Calculated properties

LuOBiS<sub>2</sub> (space group #129)
functional: r2SCAN+D3(BJ)
cell volume: 207.1 Å³
number of atoms in the cell: 10

calcium gallium oxide Ca<sub>3</sub>Ga<sub>2</sub>O<sub>6</sub> (space group #139)
functional: PBEsol
volume of the conventional unit cell (22 atoms): 267.4 Å³

TaWSi3P (space group Amm2)
functional: r2SCAN
unit cell volume: 165.6 Å³
number of formula units Z: 2

In<sub>2</sub>Ga<sub>3</sub>AsBi<sub>4</sub> (space group #160)
functional: LDA
unit cell volume (hexagonal axes, Z = 3): 937.6 Å³

dimagnesium carbide (Mg<sub>2</sub>C) (space group #225)
functional: r2SCAN
conventional cell volume (12 atoms): 159.4 Å³

Li2MgCdSb2 (space group P-4m2)
functional: HSE06
cell volume V: 147.3 Å³
number of atoms in the cell: 6
volume per atom: 24.55 Å³

Al<sub>2</sub>S<sub>2</sub>Se (space group #12)
functional: rVV10
cell volume V: 441.5 Å³
number of formula units Z: 4

nickel lead tin oxide Ni<sub>2</sub>PbSnO<sub>7</sub> (space group #46)
functional: PBE+U
conventional cell volume: 510.8 Å³
number of atoms in the cell: 44

Mn7SiO12 (space group I41/acd)
functional: PBEsol
cell volume V (160 atoms): 1634 Å³

HfSe<sub>2</sub>S (space group #11)
functional: r2SCAN
unit cell volume: 185.5 Å³
number of atoms in the cell: 8

SmAu2Ge2 (space group P21/m)
functional: r2SCAN
conventional cell volume (Z = 2): 203.3 Å³

lanthanum zinc arsenide La<sub>2</sub>ZnAs<sub>4</sub> (space group #115)
functional: r2SCAN+rVV10
unit cell volume (7 atoms): 165.5 Å³

Sr<sub>4</sub>NiZn<sub>3</sub> intermetallic (space group #25)
functional: r2SCAN
unit-cell volume: 239.0 Å³
number of formula units Z: 1

silver copper tungsten telluride AgCuWTe<sub>4</sub> (space group #23)
functional: r2SCAN
cell volume V: 436.4 Å³
number of atoms in the cell: 14
volume per atom: 31.17 Å³

yttrium hafnium platinum germanide YHfPt<sub>4</sub>Ge<sub>2</sub> (space group #187)
functional: r2SCAN
unit cell volume (8 atoms): 142.6 Å³
volume per atom: 17.82 Å³

scheelite-type calcium molybdate
functional: HSE06
unit-cell volume: 314.7 Å³
number of formula units Z: 4

RbKSe5 (space group Cm)
functional: r2SCAN+D3(BJ)
unit cell volume (14 atoms): 410.6 Å³
volume per atom: 29.33 Å³

zirconium tin sulfide ZrSn<sub>4</sub>S<sub>10</sub> (space group #12)
functional: PET-OMAD-S+D3(BJ) (machine-learned potential)
unit-cell volume: 630.4 Å³
number of atoms in the cell: 30

scandium aluminum nitride ScAl<sub>3</sub>N<sub>4</sub> (space group #156)
functional: HSE06
unit cell volume: 90.68 Å³
number of formula units Z: 1
volume per atom: 11.33 Å³

Y<sub>3</sub>Zn<sub>2</sub> intermetallic (space group #65)
functional: r2SCAN
cell volume V: 257.2 Å³
number of atoms in the cell: 10

gallium zirconium iodide Ga<sub>3</sub>ZrI<sub>7</sub> (space group #8)
functional: r2SCAN+rVV10
cell volume: 834.9 Å³
number of atoms in the cell: 22
volume per atom: 37.95 Å³

KBa<sub>2</sub>PCl<sub>2</sub> (space group #194)
functional: r2SCAN
volume of the unit cell (12 atoms): 417.4 Å³

Lu2SbTe (space group P4/mmm)
functional: OFR2
cell volume V (Z = 1): 107.0 Å³
volume per atom: 26.75 Å³

In3AlAs4 (space group P3m1)
functional: HSE06
unit cell volume: 216.3 Å³
number of formula units Z: 1
volume per atom: 27.03 Å³

indium tin vanadium fluoride InSnVF<sub>6</sub> (space group #1)
functional: r2SCAN+U+rVV10
unit-cell volume (9 atoms): 141.0 Å³

Ge<sub>2</sub>TeSe (space group #6)
functional: r2SCAN+D4
cell volume: 104.6 Å³
number of formula units Z: 1

B2 RuGa
functional: PBEsol
cell volume: 26.72 Å³
number of atoms in the cell: 2

fluorite-type tin dioxide
functional: PBE
unit-cell volume (Z = 4): 134.9 Å³
volume per atom: 11.24 Å³

iron nitride Fe<sub>4</sub>N<sub>3</sub> (space group #139)
functional: PBEsol
unit cell volume (14 atoms): 119.2 Å³

TiNbFe<sub>4</sub> intermetallic (space group #156)
functional: PBE
unit cell volume (Z = 2): 154.9 Å³
volume per atom: 12.91 Å³

WTa intermetallic (space group #40)
functional: PBE
unit cell volume (Z = 8): 280.3 Å³

Ag5S3 (space group P21/m)
functional: r2SCAN+rVV10
unit cell volume (16 atoms): 311.2 Å³